DFT results

| Compound | Symmetry | Case | Theory | Remark | net spin moment [Bohr magnetons per atom] |
|---|---|---|---|---|---|
| alpha-Sr2VO4 | I4/mmm | - | GGA-PBEsol | - | 0.11 |
| tetragonal ordered MgSe0.5S0.5 | I-42d | - | r²SCAN | - | 0.00 |
| Ba2CuMgFe2F14 | C2/c | - | r²SCAN+U | - | 0.45 |
| tetragonal LiBa2GaP2S | I-4m2 | - | r²SCAN | - | 0.00 |
| monoclinic MgGa3Sb8O16N | P2 | - | r²SCAN+rVV10 | - | 0.00 |
| monoclinic Sc2MoO5 | P21/c | - | HSE | - | 0.00 |
| EuRhGe3 | I4mm | - | r²SCAN | - | 0.00 |
| orthorhombic Fe6PdPt5 | Immm | - | r²SCAN | - | 1.78 |
| tetragonal TlPd2TiO5 | P4mm | - | r²SCAN | - | 0.00 |
| tetragonal DyCuPb | P42/mmc | - | GGA-PBEsol | - | 1.60 |
| orthorhombic YRh | Cmcm | - | r²SCAN+rVV10 | - | 0.00 |
| Co10NiPtAl4 | Imm2 | -3% uniaxial strain along [100] | GGA-PBEsol | - | 0.80 |
| HfTaC | P3m1 | - | r²SCAN | the magnetic order is undecided | 0.12 |
| monoclinic CsYScI6 | C2 | - | r²SCAN+rVV10 | - | 0.00 |
| Si3As4 | P-43m | - | r²SCAN+rVV10 | - | 0.00 |
| monoclinic TlBa2PuO6 | C2/m | - | r²SCAN+U | - | 0.00 |